Computed values

At the DFT (PBEsol) level, Ga3CuIr4 (Fmmm) shows a cell volume of 429.9 Å³, a number of formula units Z of 4 and a volume per atom of 13.43 Å³.
At the r²SCAN+U level, FeCrO5P (C2/c) shows a cell volume (Z = 4) of 353.0 Å³.